EAM (force field) run on TiPtAu7 (space group Imm2) finished: volume = 17.0 Å3/atom